DFT results

AlAs2B [R3m], -1% uniaxial strain along [1-100] by CHGNet 0.3.0 (machine-learned potential) -> lowest zone-center optical phonon frequency (negative if imaginary) 57.72 cm-1